DFT results

- Zn3Ni4Sb2O12 (space group C2/c, no. 15): r2SCAN+U valence-band separation Ev1 − Ev2 within the VBM spin channel 0.17 eV
- SnV(PO4)2 (space group P21/m): r2SCAN+U valence-band separation Ev1 − Ev2 within the VBM spin channel 0.00 eV
- Cs3U2Ge2O11 (space group P21/c): r2SCAN+U valence-band separation Ev1 − Ev2 within the VBM spin channel 0.00 eV, energy separation between the spin-up and spin-down valence-band maxima 1.13 eV
- RbPdI2Br6 (space group P1, no. 1): r2SCAN+rVV10 valence-band separation Ev1 − Ev2 within the VBM spin channel 0.33 eV